Calculations on PtZnTeO₆ (P3̄1c) with DFT-r2SCAN yield a CV,m at 50 K of 24.3 J/(mol K), a CV,m at 100 K of 62.1 J/(mol K), a CV,m at 200 K of 124.2 J/(mol K), a CV,m at 298 K of 162.9 J/(mol K), a CV,m at 600 K of 205.2 J/(mol K) and a CV,m at 1000 K of 216.9 J/(mol K).
With DFT-r2SCAN, we obtain for V₅S₆ (P3̄1c) a S_vib(50 K) of 11 J/(mol K), a S_vib(100 K) of 58 J/(mol K), a S_vib(200 K) of 173 J/(mol K), a S_vib(298 K) of 263 J/(mol K), a S_vib(600 K) of 442 J/(mol K) and a S_vib(1000 K) of 580 J/(mol K).
With DFT-r2SCAN, we obtain for GaCuTi₄ (Cmmm) an energy above the convex hull of 51 meV/atom, a cohesion energy of 4.48 eV/atom, a Fermi-level density of states of 0.83 per eV per atom, a band-structure Sommerfeld coefficient γ_band of 11.70 mJ/(mol K²) and a mass density of 5.68 g cm⁻³.
With DFT-r2SCAN, we obtain for Ga₃Co₄Nb (R3̄m) an energy above the convex hull of 44 meV/atom, a cohesion energy of 4.45 eV/atom, a Fermi-level density of states of 0.38 per eV per atom, a band-structure Sommerfeld coefficient γ_band of 7.12 mJ/(mol K²) and a mass density of 9.03 g cm⁻³.
With r2SCAN+rVV10, we obtain for BaTlAsS₄ (P2₁/m) a S_vib(50 K) of 53.9 J/(mol K), a S_vib(100 K) of 116.9 J/(mol K), a S_vib(200 K) of 208.6 J/(mol K), a S_vib(298 K) of 270.2 J/(mol K), a S_vib(600 K) of 387.1 J/(mol K) and a S_vib(1000 K) of 475.3 J/(mol K).
With r2SCAN+U+rVV10, we obtain for Sn₂MnI₆ (P3̄1m) a CV,m at 50 K of 149.4 J/(mol K), a CV,m at 100 K of 199.8 J/(mol K), a CV,m at 200 K of 217.8 J/(mol K), a CV,m at 298 K of 221.4 J/(mol K), a CV,m at 600 K of 224.1 J/(mol K) and a CV,m at 1000 K of 224.1 J/(mol K).
Calculations on Mg2CoAuN (P4/mmm) with DFT-r2SCAN yield an energy above the convex hull of 143 meV/atom, a cohesion energy of 3.73 eV/atom, a Fermi-level density of states of 0.24 per eV per atom, a band-structure Sommerfeld coefficient γ_band of 2.85 mJ/(mol K²), a mass density of 7.75 g cm⁻³ and a formation energy with SOC of -0.466 eV/atom.
Calculations on V₂HfBa₃O₉ (C2) with r2SCAN+U yield a S_vib(50 K) of 21 J/(mol K), a S_vib(100 K) of 86 J/(mol K), a S_vib(200 K) of 220 J/(mol K), a S_vib(298 K) of 332 J/(mol K), a S_vib(600 K) of 564 J/(mol K) and a S_vib(1000 K) of 748 J/(mol K).
With DFT-r2SCAN, we obtain for Al₇Co₆Pr₇ (P4/mbm) an energy above the convex hull of 84 meV/atom, a Fermi-level density of states of 0.45 per eV per atom, a band-structure Sommerfeld coefficient γ_band of 21.2 mJ/(mol K²), a mass density of 6.20 g cm⁻³ and a total magnetic moment μ_tot excluding 4f electrons of 0.00 μB per formula unit.
With PBEsol+DMFT at 600 K with a fixed double counting, we obtain for NiCa₂Ge₂ (C2/m) a magnetic-ion character at the poorer band edge in DMFT, set to 0 if gapless or if a wide band determines the gap of 0.00 % and an electronic heat capacity coefficient by DMFT of 6.25 mJ/(mol K²).
Calculations on GaZn₄Pd₃Sr₂ (P4̄m2) with DFT-r2SCAN yield an energy above the convex hull of 60 meV/atom, a cohesion energy of 2.98 eV/atom, a Fermi-level density of states of 0.44 per eV per atom, a band-structure Sommerfeld coefficient γ_band of 10.3 mJ/(mol K²) and a mass density of 6.90 g cm⁻³.
With DFT-r2SCAN, we obtain for rock-salt NbC (Fm-3m) a SC gap of 2.7 meV, a relative variation of the superconducting energy gap Δ of 28 %, a London penetration length of 36 nm, a coherence length ξ of 33 nm, a phonon-enhanced Sommerfeld coefficient of 3.3 mJ/(K² mol of formula units) and a total density of states at EF (spin up + spin down) of 0.35 per eV per atom. Experimentally, it has a Sommerfeld coefficient of 2.84 mJ/(mol K²) (nearly stoichiometric, composition closest to 1:1).
With PBEsol+DMFT, we obtain for IrMnSrP₂ (I4̄m2) an electronic heat capacity coefficient of 9.315 mJ/(mol K²).
With PBEsol+DMFT, we obtain for NiFe (R3̄m) an electronic heat capacity coefficient of 33.66 mJ/(mol K²).
With DFT-r2SCAN, we obtain for Zn₅Cu₄Ba₂ (C2/m) an energy above the convex hull of 91 meV/atom, a cohesion energy of 2.54 eV/atom, a Fermi-level density of states of 0.43 per eV per atom, a band-structure Sommerfeld coefficient γ_band of 11.1 mJ/(mol K²) and a mass density of 6.38 g cm⁻³.
With r2SCAN, harmonic, at constant volume, we obtain for CaMg3Si4O12 (C2) a lattice specific heat at 298 K in the harmonic approximation (r2SCAN) of 326 J/(mol K).
Calculations on Y5PTe4 (I4/mmm) with r2SCAN+rVV10 yield an energy above the convex hull of 47 meV/atom, a cohesion energy of 5.16 eV/atom, a Fermi-level density of states of 0.40 per eV per atom, a band-structure Sommerfeld coefficient γ_band of 9.5 mJ/(mol K²), a mass density of 5.91 g cm⁻³ and a formation energy with SOC of -1.630 eV/atom.
Calculations on amorphous W–Mo–N (55 at.% W, 40 at.% Mo and 5 at.% N) with DFT-r2SCAN (remark: a learned potential made the glass; some cells are partly ordered) yield a phonon entropy Sph (T = 300 K) of 4.26 k_B per atom and a ZPE of 30.4 meV/atom.
Calculations on Ag₄GeP₁₀ (R3m) with DFT-r2SCAN yield a CV,m at 50 K of 94 J/(mol K), a CV,m at 100 K of 183 J/(mol K), a CV,m at 200 K of 284 J/(mol K), a CV,m at 298 K of 326 J/(mol K), a CV,m at 600 K of 360 J/(mol K) and a CV,m at 1000 K of 369 J/(mol K).
Calculations on HgCu₂GeTe₂S₂ (Fmm2) with DFT-r2SCAN yield a S_vib(50 K) of 61.6 J/(mol K), a S_vib(100 K) of 136.8 J/(mol K), a S_vib(200 K) of 248.0 J/(mol K), a S_vib(298 K) of 321.6 J/(mol K), a S_vib(600 K) of 456.8 J/(mol K) and a S_vib(1000 K) of 557.6 J/(mol K).
Calculations on AgCa₂Sr (Pnma) with DFT-r2SCAN yield an energy above the convex hull of 12 meV/atom, a cohesion energy of 2.37 eV/atom, a Fermi-level density of states of 0.76 per eV per atom, a band-structure Sommerfeld coefficient γ_band of 7.12 mJ/(mol K²) and a mass density of 3.11 g cm⁻³.
With DFT-r2SCAN, we obtain for ZnLa₂As₄ (I4̄m2) an energy above the convex hull of 66 meV/atom, a cohesion energy of 4.05 eV/atom, a Fermi-level density of states of 0.30 per eV per atom, a band-structure Sommerfeld coefficient γ_band of 5.04 mJ/(mol K²) and a mass density of 6.38 g cm⁻³.
With DFT-r2SCAN, we obtain for InZr₃C₂ MAX phase an energy above the convex hull of 0.0 meV/atom, a cohesion energy of 6.70 eV/atom, a Fermi-level density of states of 0.25 per eV per atom, a band-structure Sommerfeld coefficient γ_band of 3.54 mJ/(mol K²) and a mass density of 6.86 g cm⁻³.
With DFT-r2SCAN, we obtain for InCu₄Y (F4̄3m) an energy above the convex hull of 0.0 meV/atom, a cohesion energy of 3.99 eV/atom, a Fermi-level density of states of 0.04 per eV per atom, a band-structure Sommerfeld coefficient γ_band of 0.48 mJ/(mol K²) and a mass density of 8.22 g cm⁻³.
With DFT-r2SCAN, we obtain for BiRh₂La₅ (I4/mcm) an energy above the convex hull of 40 meV/atom, a cohesion energy of 4.87 eV/atom, a Fermi-level density of states of 0.74 per eV per atom, a band-structure Sommerfeld coefficient γ_band of 14.00 mJ/(mol K²), a mass density of 7.77 g cm⁻³ and a formation energy with SOC of -0.757 eV/atom.
Calculations on AuSrF₆ (P1̄) with DFT-r2SCAN yield a CV,m at 50 K of 44.0 J/(mol K), a CV,m at 100 K of 95.2 J/(mol K), a CV,m at 200 K of 148.8 J/(mol K), a CV,m at 298 K of 171.2 J/(mol K), a CV,m at 600 K of 191.2 J/(mol K) and a CV,m at 1000 K of 196.8 J/(mol K).
Calculations on TaVW6 (Cmmm) with PBEsol+DMFT yield an electronic heat capacity coefficient of 7.744 mJ/(mol K²).
With PBEsol+DMFT, we obtain for Mn₂HfAs₂ (I4/mmm) (using the HfMn₂P₂ cell parameters) an electronic heat capacity coefficient of 10.645 mJ/(mol K²).
With PBEsol+DMFT, we obtain for L10 VIr (P4/mmm) an electronic heat capacity coefficient of 6.672 mJ/(mol K²).
Calculations on AlInSc₂ (P4/mmm) with DFT-r2SCAN yield an energy above the convex hull of 9 meV/atom, a cohesion energy of 4.02 eV/atom, a Fermi-level density of states of 0.54 per eV per atom, a band-structure Sommerfeld coefficient γ_band of 5.12 mJ/(mol K²) and a mass density of 4.62 g cm⁻³.
Calculations on VAl₂Cl₈ (C2/c) with r2SCAN+U+rVV10 yield a S_vib(50 K) of 48 J/(mol K), a S_vib(100 K) of 129 J/(mol K), a S_vib(200 K) of 257 J/(mol K), a S_vib(298 K) of 350 J/(mol K), a S_vib(600 K) of 529 J/(mol K) and a S_vib(1000 K) of 667 J/(mol K).
With DFT-r2SCAN, we obtain for SnAl₇Sr₂ (P4̄m2) an energy above the convex hull of 51 meV/atom, a cohesion energy of 3.44 eV/atom, a Fermi-level density of states of 0.24 per eV per atom, a band-structure Sommerfeld coefficient γ_band of 5.7 mJ/(mol K²), a mass density of 3.43 g cm⁻³ and a formation energy with SOC of -0.238 eV/atom.